Q: What does r2SCAN meta-GGA give for Ag2GeHgS3Se (Cm)?
A: The largest effective transverse piezoelectric coefficient of a clamped film is 0.58 C m⁻² and the (e_31,f²/ε)_max is 2.6 GPa.